r2SCAN predicts that AlB2-type MnB2 (at 300 K) has a 3rd-order/2nd-order force ratio in percent for thermal displacements with classical statistics of 15, a percentage share of four-phonon interactions in the scattering of heat-conducting phonons of 11 and a wave-like tunneling share of κL in percent of 0.00. r2SCAN gives Sr2CaPtO6 (space group No. 14) (at 300 K) a 3rd-order/2nd-order force ratio in percent for thermal displacements with classical statistics of 15, a percentage share of four-phonon interactions in the scattering of heat-conducting phonons of 10 and a wave-like tunneling share of κL in percent of 11. r2SCAN predicts that C54-TiSi2 (at 300 K) has a 3rd-order/2nd-order force ratio in percent for thermal displacements with classical statistics of 14, a percentage share of four-phonon interactions in the scattering of heat-conducting phonons of 15 and a wave-like tunneling share of κL in percent of 1. r2SCAN+U+rVV10 predicts that Na3MoCl6 (space group No. 163) (at 300 K) has a 3rd-order/2nd-order force ratio in percent for thermal displacements with classical statistics of 25, a percentage share of four-phonon interactions in the scattering of heat-conducting phonons of 14 and a wave-like tunneling share of κL in percent of 26. r2SCAN+rVV10 gives KCdSb (space group No. 129) (at 300 K) a 3rd-order/2nd-order force ratio in percent for thermal displacements with classical statistics of 26, a percentage share of four-phonon interactions in the scattering of heat-conducting phonons of 10 and a wave-like tunneling share of κL in percent of 6. r2SCAN+U predicts that Ta3W(PO4)6 (space group No. 146) (at 300 K) has a 3rd-order/2nd-order force ratio in percent for thermal displacements with classical statistics of 13. r2SCAN predicts that KV5S8 (space group Cm) (at 600 K) has a 3rd-order/2nd-order force ratio in percent for thermal displacements with classical statistics of 24, a percentage share of four-phonon interactions in the scattering of heat-conducting phonons of 18 and a wave-like tunneling share of κL in percent of 14. r2SCAN+rVV10 predicts that In3AlAs4 (space group P-43m) (at 300 K) has a 3rd-order/2nd-order force ratio in percent for thermal displacements with classical statistics of 17, a percentage share of four-phonon interactions in the scattering of heat-conducting phonons of 15 and a wave-like tunneling share of κL in percent of 1. r2SCAN+U gives rutile NiF2 (space group P42/mnm) (at 600 K) a 3rd-order/2nd-order force ratio in percent for thermal displacements with classical statistics of 28, a percentage share of four-phonon interactions in the scattering of heat-conducting phonons of 17 and a wave-like tunneling share of κL in percent of 4. r2SCAN+rVV10 gives MgGa2Te4 (space group P-42m) (at 300 K) a 3rd-order/2nd-order force ratio in percent for thermal displacements with classical statistics of 20, a percentage share of four-phonon interactions in the scattering of heat-conducting phonons of 10 and a wave-like tunneling share of κL in percent of 1. r2SCAN gives Y3O4Br (space group No. 63) (at 600 K) a 3rd-order/2nd-order force ratio in percent for thermal displacements with classical statistics of 21, a percentage share of four-phonon interactions in the scattering of heat-conducting phonons of 15 and a wave-like tunneling share of κL in percent of 12. r2SCAN gives NaBiCu2F8 (space group No. 97) (at 300 K) a 3rd-order/2nd-order force ratio in percent for thermal displacements with classical statistics of 22, a percentage share of four-phonon interactions in the scattering of heat-conducting phonons of 19 and a wave-like tunneling share of κL in percent of 30. r2SCAN gives Zr3Pd4Bi2Sb2 (space group No. 121) (at 600 K) a 3rd-order/2nd-order force ratio in percent for thermal displacements with classical statistics of 23, a percentage share of four-phonon interactions in the scattering of heat-conducting phonons of 6 and a wave-like tunneling share of κL in percent of 4. r2SCAN+rVV10 gives ordered MgTe0.75S0.25 (space group No. 31) (at 300 K) a 3rd-order/2nd-order force ratio in percent for thermal displacements with classical statistics of 22, a percentage share of four-phonon interactions in the scattering of heat-conducting phonons of 16 and a wave-like tunneling share of κL in percent of 1. r2SCAN gives Mg6MnSe8 (space group No. 225) (at 600 K) a 3rd-order/2nd-order force ratio in percent for thermal displacements with classical statistics of 29, a percentage share of four-phonon interactions in the scattering of heat-conducting phonons of 14 and a wave-like tunneling share of κL in percent of 20. r2SCAN predicts that ZnAlON (space group Pmc21) (at 300 K) has a 3rd-order/2nd-order force ratio in percent for thermal displacements with classical statistics of 16, a percentage share of four-phonon interactions in the scattering of heat-conducting phonons of 9 and a wave-like tunneling share of κL in percent of 1.